Computed values

Within PBEsol, with HSE06's band energies, defect chalcopyrite CdGa₂Se₄ is found to have a ρ_acoustic/ρ_total for holes, to the nearest 5% of 5 %, a hole transport lifetime τtr of 23 fs, a mobility of holes in the c direction for tetragonal, trigonal or hexagonal symmetry of 37 cm²/(V s), a μp along the axis of maximum hole mobility, from full matrix elements of 52 cm²/(V s), a magnitude of the thermoelectric power α for hole doping of 10¹⁸ cm⁻³ within that model of 430 μV K⁻¹ and a density of states effective mass m*d of holes from HSE06 bands of 0.67 m₀.